1. Ba4Sb2O [I4mm]: r2SCAN+rVV10 and r2SCAN peak center of the strongest Raman line 76 cm-1, percent area of the most intense Raman band 24, Raman scattering efficiency S of the strongest mode 790 ×10⁻⁹ per cm per sr, total Raman scattering efficiency S 3300 ×10⁻⁹ per cm per sr, mean optical dielectric constant 7.94
2. C14H20Cl2N2Na2O7S2 [C2]: r2SCAN+rVV10 and r2SCAN peak center of the strongest Raman line 60 cm-1, percent area of the most intense Raman band 9, Raman scattering efficiency S of the strongest mode 99 ×10⁻⁹ per cm per sr, total Raman scattering efficiency S 1100 ×10⁻⁹ per cm per sr, mean optical dielectric constant 2.72
3. KHTeOF4 [P2_1]: DFT-r2SCAN peak center of the strongest Raman line 490 cm-1, percent area of the most intense Raman band 17, Raman scattering efficiency S of the strongest mode 41 ×10⁻⁹ per cm per sr, total Raman scattering efficiency S 240 ×10⁻⁹ per cm per sr, mean optical dielectric constant 2.24
4. NaBaP [P-62m]: r2SCAN+rVV10 and r2SCAN peak center of the strongest Raman line 188 cm-1, percent area of the most intense Raman band 23, Raman scattering efficiency S of the strongest mode 700 ×10⁻⁹ per cm per sr, total Raman scattering efficiency S 3100 ×10⁻⁹ per cm per sr, mean optical dielectric constant 7.31
5. CaTi2O5 [Pbam]: DFT-r2SCAN peak center of the strongest Raman line 637 cm-1, percent area of the most intense Raman band 25, Raman scattering efficiency S of the strongest mode 360 ×10⁻⁹ per cm per sr, total Raman scattering efficiency S 1400 ×10⁻⁹ per cm per sr, mean optical dielectric constant 4.86
6. SrAl2Sb2O7 [R32]: DFT-r2SCAN peak center of the strongest Raman line 436 cm-1, percent area of the most intense Raman band 21, Raman scattering efficiency S of the strongest mode 110 ×10⁻⁹ per cm per sr, total Raman scattering efficiency S 520 ×10⁻⁹ per cm per sr, mean optical dielectric constant 3.30
7. Mg2GaPN4 [Pmn21]: DFT-r2SCAN peak center of the strongest Raman line 601 cm-1, percent area of the most intense Raman band 23, Raman scattering efficiency S of the strongest mode 61 ×10⁻⁹ per cm per sr, total Raman scattering efficiency S 260 ×10⁻⁹ per cm per sr, mean optical dielectric constant 4.36
8. In2SeS [P3m1]: r2SCAN+rVV10 and r2SCAN peak center of the strongest Raman line 354 cm-1, percent area of the most intense Raman band 33, Raman scattering efficiency S of the strongest mode 4300 ×10⁻⁹ per cm per sr, total Raman scattering efficiency S 13000 ×10⁻⁹ per cm per sr, mean optical dielectric constant 6.40